DFT results

Crystal & Space group & Theory & Result \\
\hline
CaPb2TeO6 & Fm-3m & PBE & cell volume 588.5 Å³; number of atoms in the cell 40; volume per atom 14.71 Å³ \\
ordered CuAlTe0.3S1.7 & Pm, monoclinic & SCAN & cell volume 777.2 Å³; number of atoms in the cell 40 \\
Ga3AlN4 & Pm, monoclinic & GFN1-xTB (tight binding) & cell volume 102.4 Å³; number of formula units Z 1 \\
Ni3ZnInS2 & R-3m & r2SCAN & cell volume (hexagonal axes, Z = 3) 317.9 Å³ \\
Sc3YCe2P6 & C2/m, monoclinic & r2SCAN & cell volume (Z = 2) 518.9 Å³ \\
Pt2SnTiS8 & C2/m, monoclinic & PET-OMat-S (machine-learned potential) & cell volume (24 atoms) 517.2 Å³; volume per atom 21.55 Å³ \\
CoSc2Mg2 & I4/mmm, tetragonal & PET-OMat-S (machine-learned potential) & cell volume (10 atoms) 201.8 Å³; volume per atom 20.18 Å³ \\
In3Cd2Co2Sc4 & P2/m, monoclinic & r2SCAN & cell volume (11 atoms) 223.5 Å³ \\
Ti2IrPd & P4/mmm & r2SCAN & cell volume (Z = 1) 60.40 Å³; volume per atom 15.10 Å³ \\
CsPtFeF5 & Imma & PBE+U & cell volume (Z = 4) 574.1 Å³; volume per atom 17.94 Å³ \\
Na5RuO4 & C2/m & r2SCAN & cell volume (20 atoms) 285.8 Å³ \\
pyrite-type tin dioxide & - & vdW-DF3-opt1 & cell volume (12 atoms) 134.8 Å³ \\
Ti6O & Cmmm, orthorhombic & PET-MAD-S 1.6 (machine-learned potential) & cell volume 211.4 Å³; number of atoms in the cell 14 \\
Ti5NbCo4 & P4/mmm & r2SCAN & cell volume 142.0 Å³; number of formula units Z 1 \\
Ga10RhNdGd2 & Pmmm, orthorhombic & PBE+U & cell volume 283.6 Å³; number of formula units Z 1; volume per atom 20.26 Å³ \\
TaP & Fm-3m & PBEsol & cell volume (8 atoms) 126.2 Å³ \\